First-principles data

Compound  Symmetry  Method  Remark  ΔH$_{mix}$ relative to Ba$_{2}$AlBiO$_{6}$ (Fm$\bar{3}$m) and Pb$_{2}$AlBiO$_{6}$ (Fm$\bar{3}$m) [meV per atom]
cubic AlBaBiO6Pb  F-43m, cubic  r²SCAN  doubtful: the cell and its end members may not have kept one structure  0.066